DFT results

Al2AsP (P-4m2, No. 115); r²SCAN + SOC; intrinsic Saa(900 K): -166 μV K⁻¹; Seebeck coefficient along c at zero doping and T = 900 K: -390 μV K⁻¹
Zn2YLaAs2O2 (P4mm, No. 99), 1 + 1 superlattice; r²SCAN+rVV10; E_f: -2.10 eV/atom
Mn2YCaO6 (Pmc21, No. 26); hybrid DFT (HSE06); magnitude of the largest Mn magnetic moment within atomic spheres: 3.11 μB
beta-LaB5O9; DFT (r2SCAN); upper limit of the phonon spectrum: 1488 cm⁻¹; highest LO phonon frequency at Γ: 1488 cm⁻¹; average phonon frequency ⟨ω⟩: 651 cm⁻¹; Debye temperature from the mean lattice vibrational frequency: 1250 K; maximum phonon gap: 113 cm⁻¹; zero-point vibrational energy: 121.1 meV/atom
InGeSe3 (P-31m, No. 162), at 300 K; r²SCAN+rVV10; median vg of heat-carrying phonons along the κ_max direction: 1.9 km/s; median lifetime of heat-carrying phonons along the direction of highest thermal conductivity: 16 ps
Gd2Ba2O5(100) surface (P4mm, No. 99), Ba2O2 termination above Gd2O3, from the bulk band edges; hybrid DFT (HSE06); surface ionization potential: 4.40 eV
Sn2InRu (Cmcm, No. 63); DFT (r2SCAN); Ru 4d partial density of states at the Fermi level per eV per Ru atom: 0.66; In 5s partial density of states at the Fermi level per eV per In atom: 0.12; In 5p partial density of states at the Fermi level per eV per In atom: 0.22; Sn 5s partial density of states at the Fermi level per eV per Sn atom: 0.048; Sn 5p partial density of states at the Fermi level per eV per Sn atom: 0.28
NbPdBa2O6 (Fm-3m, No. 225); hybrid DFT (HSE06); magnitude of the largest Pd magnetic moment within atomic spheres: 0.65 μB
Ga8InFr3 (I-4m2, No. 119); DFT (r2SCAN); energy above the convex hull: 0.0 meV/atom; crystallographic density Dx: 6.58 g/cm3; formation enthalpy with spin-orbit coupling: -0.186 eV/atom
Ce3CI5 (P-1, No. 2); r²SCAN+U; largest sphere-integrated spin magnetic moment: 1.03 μB
As48Se52 glass (at.%); r²SCAN+rVV10 (remark: a learned potential made the glass; this method failed its lab check; its conductivities tend to be low); thermal conductivity at room temperature from Allen-Feldman theory: 0.154 W/m-K; thermal diffusivity κ/(ρc) at room temperature: 0.112 mm²/s
Sr4PdO6 (R-3c); DFT (r2SCAN); vibrational free energy at 50 K: 52 meV/atom; vibrational free energy at 100 K: 50 meV/atom; vibrational free energy at 200 K: 38 meV/atom; vibrational free energy at 298 K: 18 meV/atom; vibrational free energy at 600 K: -83 meV/atom; vibrational free energy at 1000 K: -275 meV/atom
RuCdCl6 (C2/m, No. 12); r²SCAN+rVV10 shifted to the HSE06 gap; theoretical onset–gap separation (E_onset − E_gap): 0.04 eV; absorption threshold for vertical transitions at α = 10 μm⁻¹: 2.96 eV; α at 589 nm (direct transitions only): 1.6 per μm; theoretical maximum power conversion efficiency of a 0.5 μm thick solar cell from direct absorption: 11.0 %
AuSbS2 (P-1, No. 2); r²SCAN+rVV10; number of electrons in occupied 5d states per Au atom: 9.5; centre of gravity of the occupied Au 5d states with respect to the top of the valence band: -3.10 eV; number of electrons in occupied 5s states per Sb atom: 1.8; centre of gravity of the occupied Sb 5s states with respect to the top of the valence band: -8.27 eV; number of electrons in occupied 5p states per Sb atom: 2.5; number of electrons in occupied 3p states per S atom: 4.6
C2H8AgN2O4Re (P-1, No. 2); r²SCAN+rVV10; energy above the convex hull: 121 meV/atom; cohesive energy (E_coh): 4.33 eV/atom; crystallographic density Dx: 3.84 g/cm3; formation enthalpy with spin-orbit coupling: -0.647 eV/atom
BiZr6Mg (Amm2, No. 38); DFT (r2SCAN); number of electrons in occupied 4d states per Zr atom: 3.2; occupied Zr 4d band center relative to the Fermi level: -1.43 eV; number of electrons in occupied 6s states per Bi atom: 1.6; occupied Bi 6s band center relative to the Fermi level: -11.80 eV; number of electrons in occupied 6p states per Bi atom: 3.7; occupied Bi 6p band center relative to the Fermi level: -3.67 eV
SnCdCu2SSe3 (Cm, No. 8), +3% uniaxial strain along [010], other dimensions held; r²SCAN+rVV10; strain energy: 6.746 meV/atom; uniaxial stress (+ tensile, − compressive): 2.991 GPa
Ti2Rb2O5 (C2/m, No. 12); r²SCAN + SOC; Eg (r2SCAN+SOC): 3.90 eV
NiCa2Si (R3m, No. 160); DFT (r2SCAN); crystallographic density Dx: 2.63 g/cm3; energy relative to competing phases: 17 meV/atom; cohesive energy (E_coh): 3.84 eV/atom; total DOS at the Fermi energy: 0.60 per eV per atom
GaZn2Mn (P4/mmm, No. 123); DFT (r2SCAN); E_f: -0.13 eV/atom
Ag12Sr (I4/mmm, No. 139); DFT (r2SCAN); Re εr at 633 nm wavelength: -17; imaginary relative permittivity (2nk) at 633 nm: 4.8
Ag5PtLa6 (Cmmm, No. 65); DFT (r2SCAN); number of electrons in occupied 5d states per La atom: 2.2; occupied La 5d band center relative to the Fermi level: -1.89 eV; number of electrons in occupied 4f states per La atom: 0.2; occupied La 4f band center relative to the Fermi level: -1.72 eV; number of electrons in occupied 5d states per Pt atom: 8.9; occupied Pt 5d band center relative to the Fermi level: -3.43 eV
Ni7Sc3P4 (C2/m, No. 12); DFT (r2SCAN); elastic constant C46: -6.6 GPa
BiAgKCl5 (C2/c, No. 15); hybrid DFT (HSE06); theoretical band-gap energy: 3.89 eV
Al2BaSe4 (I4/m, No. 87); DFT (r2SCAN); lowest zone-center optical phonon frequency (negative if imaginary): -51.44 cm⁻¹
VTi10Sb5 (I422, No. 97); DFT (r2SCAN); dNN(Ti–Ti): 2.64 angstrom; first-neighbor distance r(V–Sb): 2.64 angstrom; first-neighbor distance r(Ti–V): 2.73 angstrom; first-neighbor distance r(Ti–Sb): 2.76 angstrom
RuNi7 (Fm-3m); hybrid DFT (HSE06); bulk modulus: 169 GPa
Al3Co2La3 (C2/m, No. 12); DFT (r2SCAN); Vzz(Co): 10.9 ×10²¹ V/m²; cobalt electric field gradient (EFG) asymmetry parameter: 0.16; absolute value of the nuclear quadrupole coupling constant of cobalt: 111 MHz; highest Co NQR frequency: 23.6 MHz
tetradymite-type Bi2Te2Se (R-3m, No. 166), temperature: 300; r²SCAN+rVV10; c-axis phonon thermal conductivity κph at room temperature (Boltzmann transport equation, r²SCAN meta-GGA): 0.71 W/m-K; vs experiment: thermal conductivity = 1.56 W/(m K)
InPt2Y2 (Immm, No. 71); vdW-DF2 (remark: doubtful: it relaxed to a cell whose proportions differ from the given one's by over 8%); D(E) averaged from about 0.2 eV below to about 0.2 eV above EF: 0.688 states/eV per atom
β-SrCN2 (R-3m, No. 166), on the r2SCAN structure; an optimally tuned hybrid with spin-orbit coupling; theoretical minimum vertical gap between the valence and conduction bands: 6.85 eV
N3O16Zr4P2HF10 (P1, No. 1); hybrid DFT (HSE06); theoretical minimum vertical gap between the valence and conduction bands: 3.99 eV; theoretical band gap with SOC: 3.98 eV